Simulation summary

compound; space group; theory; result
ordered Ge0.5Si0.5O2; Ima2, No. 46; DFT-PBE; "unit-cell volume (24 atoms) 502.7 Å³; volume per atom 20.95 Å³"
B3 ZnO; -; DFT-r2SCAN; "unit cell volume 94.92 Å³; number of formula units Z 4; volume per atom 11.87 Å³"
intermetallic LiIn3; Pm-3m, No. 221; DFT-PBEsol; "unit-cell volume 89.86 Å³; number of formula units Z 1"
C14 Laves phase YTc2; -; DFT-r2SCAN; "volume of the conventional unit cell 220.0 Å³; number of atoms in the cell 12"
calcium ruthenium gallium nitride Ca2RuGaN; P4/mmm, No. 123; DFT-HSE06; volume of the unit cell (5 atoms) 93.19 Å³
Hf5Hg; P4/mmm; DFT (LDA); volume of the unit cell (6 atoms) 123.0 Å³
sodium tin oxide Na4SnO3; Cc, No. 9; DFT-PBEsol; "cell volume (Z = 4) 533.1 Å³; volume per atom 16.66 Å³"
Ge3Si3N8; C2; MACE-MPA-0 (machine-learned potential); "volume of the unit cell 300.2 Å³; number of formula units Z 2; volume per atom 10.72 Å³"